DFT results

When P2O3 (phosphorus(III) oxide) (space group P21) (layer: kind 2 of 2) is calculated with r²SCAN+rVV10, the electron affinity EEA of the free-standing monolayer is 2.32 eV, the geometric thickness of one layer (without vdW radii) is 1.88 Å, the repeat distance per layer in the bulk is 3.98 Å and the minimum interlayer atom–atom distance is 3.14 Å.

We ran r²SCAN+rVV10 on CaHPO4·2H2O (space group Cc) and found that its electron affinity EEA of the free-standing monolayer is 0.88 eV, its geometric thickness of one layer (without vdW radii) is 7.25 Å, its repeat distance per layer in the bulk is 7.53 Å and its minimum interlayer atom–atom distance is 1.73 Å.

We ran r²SCAN+U+rVV10 on MnTa2F12 (space group P-1) and found that its electron affinity EEA of the free-standing monolayer is 3.86 eV, its net magnetisation M of the isolated layer is 5 μB per formula unit, its geometric thickness of one layer (without vdW radii) is 7.57 Å, its repeat distance per layer in the bulk is 8.34 Å and its minimum interlayer atom–atom distance is 2.78 Å.

When MnS2 (manganese disulphide) (space group R-3m) is calculated with r²SCAN+rVV10, the electron affinity EEA of the free-standing monolayer is 5.44 eV, the net magnetisation M of the isolated layer is 3 μB per formula unit, the geometric thickness of one layer (without vdW radii) is 2.62 Å, the lattice strain on going from bulk to free-standing monolayer is -0.2 %, the repeat distance per layer in the bulk is 5.68 Å and the minimum interlayer atom–atom distance is 3.59 Å.